Computed values

formula; space group; theory; remark; result
Ti2MgBi2PbO9; P3c1; HSEsol; -; "cell volume 365.1 Å³; number of formula units Z 2"
TaCu6O8; F222; r2SCAN+U; -; "cell volume 762.0 Å³; number of formula units Z 4"
Al2Mn; P6/mmm; HISS; not the ground state; cell volume (Z = 1) 50.39 Å³
CrRu3; P63/mmc; r2SCAN; -; "cell volume 107.3 Å³; number of formula units Z 2"
CrTiC2; R-3m; r2SCAN; -; "cell volume (hexagonal axes, 12 atoms) 113.3 Å³; volume per atom 9.440 Å³"
V2Cu5LiS8; P-42m; HSE06; -; "cell volume 338.9 Å³; number of formula units Z 1"
Co4WNb; P-6m2; PBEsol; -; "cell volume 142.6 Å³; number of atoms in the cell 12"
GaZnHf2; Fm-3m; LDA; -; "cell volume 272.7 Å³; number of formula units Z 4"
Mn3PdNi4; Pmm2; PET-OMat-S (machine-learned potential); not the ground state; "cell volume (8 atoms) 97.21 Å³; volume per atom 12.15 Å³"
HgZnCuBS4; I-4; PET-OMAD-S (machine-learned potential); -; "cell volume (16 atoms) 278.5 Å³; volume per atom 17.41 Å³"
Au2PtLa; C2/c; rMS-RPBEl; -; "cell volume 341.4 Å³; number of formula units Z 4"
Cd2HgS3; Cmc21; r2SCAN; -; "cell volume 614.6 Å³; number of atoms in the cell 24"